compound, symmetry, case, functional, remark, mean electron mass [m_e], experiment
BaMg2Sb2, "P-3m1, trigonal", constrained to the BaMg2Bi2 lattice, GGA-PBEsol, -, 0.32, -
ScInGa2O6, "P-6m2, hexagonal", 2:2 superlattice, r²SCAN, -, 0.40, -
ZnTe, -, -, r²SCAN, -, 0.11, electron mass = 0.124 m_e
NaNbS2, "P6_3/mmc, hexagonal", -1% [0001] uniaxial strain, optB88-vdW, -, 0.58, -
InGaAlP3, "P3m1, trigonal", +2.4% [0001] uniaxial strain, GGA-PBE, -, 0.12, -
ScInN2, P-4m2, -, revPBE, -, 0.28, -
rock salt CaTe, "Fm-3m, cubic", -, r²SCAN, -, 0.37, -
w-BN, -, (11-20)-plane biaxial strain: -0.8%, mBJ, -, 0.43, -
BeZnS2, "P-4m2, tetragonal", "uniaxial strain ∥ [001]: -3.6%, transverse dimensions constant", LDA (VWN), -, 0.58, -
KO3Br, R3m, +1.2% biaxial strain in the (0001) plane, WC, -, 0.68, -
Ga2AlP2Sb, "I-4m2, tetragonal", -, DFT-LDA, -, 0.10, -
O3-NaScO2, -, -, DFT-LDA, -, 1.04, -
HgReO4, "P2_1/c, monoclinic", -, r²SCAN+rVV10, -, 2.66, -
InP, -, external pressure of 4 GPa, GGA-PBEsol, -, 0.06, InP (F-43m) at ambient pressure: electron mass = 0.077 m_e (conductivity)
antifluorite Na2S, "Fm-3m, cubic", -, GGA-PBEsol, -, 0.28, -
IrF3, R-3c, -, GLLB-SC, -, 3.32, -
AlN, -, (0001)-plane biaxial strain: +2%, DFT-LDA, -, 0.29, -
K2AgAlCl6, Fm-3m, "+1.6% biaxial strain in the (001) plane, other dimensions held", GLLB-SC, -, 0.36, -
rock salt CaS, "Fm-3m, cubic", -, rSCAN, -, 0.42, -
GeSi2O6, C222, at 6 GPa, PW91, -, 0.56, -
Ag2BrCl, R-3m, -, r²SCAN, -, 0.25, -
In3GaAlP5, "Cm, monoclinic", -, GGA-PBE, -, 0.08, -
GeSi3, P3m1, -, r²SCAN, -, 0.28, -
Al3As2P, "P3m1, trigonal", -, DFT-LDA, -, 0.31, -
2H-GeC, -, external pressure of 1.5 GPa, WC, -, 0.33, -
zinc blende AlP, -, (001)-plane biaxial strain: +1%, PBE+D3, doubtful: the result may have an error that comes from the set-up or the analysis, 0.35, -
Ba3Al3Si2GeH3, "R3, rhombohedral", -, GGA-PBE, -, 0.26, -
HfNiGe, "F-43m, cubic", "-3.6% biaxial strain parallel to (001), zero out-of-plane strain", GGA-PBEsol, doubtful, 0.62, -
Li6Zr2O7, "C2/c, monoclinic", -, r²SCAN, -, 1.01, -
CaZn2P2, "P-3m1, trigonal", -, GGA-PBEsol, -, 0.32, -
Na2HgS2, "I4/mmm, tetragonal", -, r²SCAN, -, 0.38, -
magnesite (MgCO3), -, -, GGA-PBEsol, -, 1.18, -